Simulation summary

With r2SCAN+U, we obtain for NiVF4 in P-421m a unit cell volume (Z = 2) of 141.6 Å³.

Calculations on Ta3V2CrC in Fd-3m with DFT (r2SCAN) yield a volume of the unit cell (Z = 16) of 1567 Å³.

With DFT (r2SCAN), we obtain for Li<sub>2</sub>BeS<sub>2</sub> in Ibam a volume of the conventional unit cell (20 atoms) of 295.0 Å³.

Calculations on In<sub>3</sub>Al<sub>2</sub>Ga<sub>2</sub>Sb<sub>2</sub>As<sub>5</sub> in Cm with r2SCAN+D3(BJ)-ATM yield a unit cell volume (28 atoms) of 741.1 Å³.

With rVV10, we obtain for In<sub>2</sub>GeSb<sub>2</sub>Te<sub>7</sub> in P-3m1 a volume of the conventional unit cell of 389.8 Å³ and a number of formula units Z of 1.

With hybrid DFT (HSE06), we obtain for Sc2S in P4/nmm a volume of the conventional unit cell of 122.0 Å³, a number of formula units Z of 2 and a volume per atom of 20.34 Å³.

With rSCAN, we obtain for B3 magnesium monoxide a unit cell volume of 94.13 Å³ and a number of formula units Z of 4.

Calculations on Sc<sub>2</sub>BiSbO<sub>8</sub> in Cmmm with DFT (r2SCAN) yield a unit cell volume (24 atoms) of 298.2 Å³ and a volume per atom of 12.43 Å³.

Calculations on LiP in P21/c with DFT (r2SCAN) yield a volume of the unit cell (16 atoms) of 250.6 Å³.

Calculations on CuGeNS in R3m with DFT (PBEsol) yield a unit cell volume (hexagonal axes) of 235.4 Å³, a number of atoms in the cell of 12 and a volume per atom of 19.62 Å³.

With MACE-MPA-0 (machine-learned potential), we obtain for Fe<sub>3</sub>Sn in P6<sub>3</sub>/mmc a unit cell volume (Z = 2) of 113.4 Å³.

With DFT (r2SCAN), we obtain for CaAu<sub>11</sub>Al in C2/m a unit-cell volume (26 atoms) of 487.5 Å³.

Calculations on Sc<sub>2</sub>ZrPt<sub>3</sub> in Cmmm with DFT (r2SCAN) yield a conventional cell volume (12 atoms) of 217.1 Å³.

Calculations on Zr3Ti3Zn2Si in P-62m with DFT-LDA yield a cell volume (Z = 1) of 153.6 Å³.

Calculations on AlTa<sub>4</sub>Te<sub>4</sub>Se<sub>4</sub> in F-43m with r2SCAN+rVV10 yield a unit cell volume (52 atoms) of 1299 Å³.

Calculations on AuInTe<sub>4</sub> in C2/m with PET-OMat-S (machine-learned potential) yield a unit cell volume (Z = 2) of 370.9 Å³.

Calculations on Hf<sub>5</sub>TiN<sub>6</sub> in P4/mmm with AM05 yield a unit cell volume (12 atoms) of 133.6 Å³.

With SevenNet-0 (machine-learned potential), we obtain for TiSiN<sub>2</sub>O in Cm a unit cell volume (20 atoms) of 268.3 Å³.

With r2SCAN+rVV10, we obtain for RbBiSeS in R3m a volume of the unit cell (hexagonal axes, 12 atoms) of 360.5 Å³.

With DFT-LDA, we obtain for KLiRbIrH<sub>6</sub> in F-43m a volume of the unit cell of 530.8 Å³ and a number of atoms in the cell of 40.

With rigid-ion Morse (force field), we obtain for alpha-quartz germanium(IV) oxide in P3<sub>2</sub>21 a unit cell volume of 149.6 Å³ and a number of formula units Z of 3.

With MACE-MPA-0+D3(BJ) (machine-learned potential), we obtain for LaBiO<sub>2</sub>Se in I4mm a unit cell volume (Z = 2) of 193.7 Å³.

Calculations on Ta3Rh in Pm-3n with DFT (PBEsol) yield a volume of the conventional unit cell of 133.4 Å³ and a number of formula units Z of 2.

Calculations on CoNi<sub>2</sub>TeO<sub>6</sub> in R3 with DFT (PBE) yield a unit cell volume (hexagonal axes) of 322.5 Å³ and a number of atoms in the cell of 30.

With DFT (r2SCAN), we obtain for Ca<sub>6</sub>SeTe<sub>4</sub>S in C2/m a volume of the unit cell (Z = 2) of 718.2 Å³.

Calculations on Ta<sub>4</sub>WC<sub>5</sub> in I4/m with DFT (PBE) yield a conventional cell volume (Z = 2) of 221.0 Å³.

With r2SCAN+rVV10, we obtain for Bi<sub>2</sub>SbTe<sub>3</sub> in P-3m1 a unit cell volume of 410.0 Å³, a number of formula units Z of 2 and a volume per atom of 34.17 Å³.

Calculations on TiSn<sub>2</sub>PtS<sub>8</sub> in Cm with rev-vdW-DF2 yield a volume of the unit cell (24 atoms) of 500.2 Å³.

Calculations on TaRhCo<sub>2</sub> in P4/mmm with SevenNet-0 (machine-learned potential) yield a unit cell volume of 52.48 Å³ and a number of atoms in the cell of 4.

With r2SCAN+D4, we obtain for Ge<sub>2</sub>TeSe in P6<sub>3</sub>mc a unit cell volume of 210.6 Å³, a number of formula units Z of 2 and a volume per atom of 26.32 Å³.

With HISS, we obtain for hexagonal antiperovskite Ba3NSb in P63/mmc a unit cell volume (Z = 2) of 331.4 Å³ and a volume per atom of 33.14 Å³.

Calculations on TiPt7 in I4/mmm with BEEF-vdW yield a cell volume V (16 atoms) of 252.1 Å³.